DFT results

[EAM (force field)] AuAg (space group P21/m): unit-cell volume (4 atoms) = 67.42 Å³
[r2SCAN] orthorhombic NiSi (space group Cmcm, #63): unit-cell volume (Z = 4) = 90.96 Å³
[r2SCAN] HfOs (space group Pm-3m): unit-cell volume = 34.04 Å³, number of atoms in the cell = 2
[r2SCAN+rVV10] cubic perovskite KPaO3: unit-cell volume (5 atoms) = 82.05 Å³